Mn4Os3Tc in P-6m2, No. 187 / DFT (r2SCAN) / average volume per atom: 14 Å3/atom
Hg2SICl in C2/m / r²SCAN+rVV10 / energy above the convex hull: 64 meV atom⁻¹ / cohesive energy (E_coh): 1.89 eV atom⁻¹ / ρ: 6.64 g/cm^3 / formation enthalpy with spin-orbit coupling: -0.429 eV atom⁻¹
CaN4RuSr3 in P1, No. 1 / AM05 (remark: doubtful: it includes the strain energy of another functional's geometry) / excess enthalpy over a mechanical mixture of P-1 Ca4RuN4 and P-1 Sr4RuN4: 10.43 meV atom⁻¹
Be12Fe in I4/mmm, No. 139 / DFT (r2SCAN) / EFG V_zz (Fe): -2.51 ×10²¹ V/m² / EFG asymmetry parameter η at the Fe site: 0.00
La2PTe in R-3m, No. 166 / r²SCAN+rVV10 / ε_2^inter(3 eV): 5.6 / ε_2^inter(5 eV): 8.8
Ge2Nb2V in P4/mbm, No. 127 / DFT (r2SCAN) / number of 4p electrons per germanium atom in filled states: 2.9 / occupied Ge 4p band center relative to the Fermi level: -4.17 eV
Ag2PbSe4Zn in I-42m, No. 121, at a pressure of 3 GPa / PET-OMat-S (machine-learned potential) / average volume per atom: 26 Å3/atom
diniobium pentoxide (Nb2O5) in P1, No. 1, O-site F (FO), at (0.86, 0.31, 0.41), Wyckoff 1a / r²SCAN with HSE06 band edges (remark: further charges may be stable) / number of unpaired electrons in the +1 charge state: 0.00 / number of unpaired electrons in the 0 charge state: 1
CaP2Ru2 in I4/mmm, No. 139 / r²SCAN+SOC (remark: The undoped crystal's own electrons and holes change the coefficient by 10 μV/K or more up to 10²¹ per cm³ at 300 K, up to 10²¹ at 600 K and up to 10²¹ at 900 K, and the second set's often at heavier doping and lower temperature too. Those values, of which some even have their sign reversed, hang on the overlap, and on giving electrons and holes the same relaxation time. r2SCAN can close a real gap. HSE06 gives these bands no gap) / intrinsic conductivity normalised by the relaxation time τ at 300 K: 360 ×10¹⁸ per Ω m s / intrinsic conductivity normalised by the relaxation time τ at 600 K: 360 ×10¹⁸ per Ω m s / intrinsic conductivity normalised by the relaxation time τ at 900 K: 360 ×10¹⁸ per Ω m s
AlCo2Ta2 in P4/mbm, No. 127 / DFT (PBEsol) / formation energy per atom: -0.3 eV atom⁻¹
TaSi2(0001) (P6422)/AgLaOS(102) (P4/nmm) / r²SCAN+rVV10 / shortest interatomic distance across the interface: 1.70 Å / interface dipole potential step ΔV: 0.90 eV
Mg2GeBi in R3m / r²SCAN+rVV10 / free-carrier plasma energy without interband screening: 4.44 eV / minimum unscreened plasma energy over polarizations: 4.05 eV / first (lowest) plasmon energy: 14.00 eV / solar-weighted absorptance of an optically thick sample: 52 % / width of the energy range where the principal components of Re ε differ in sign: 0.04 eV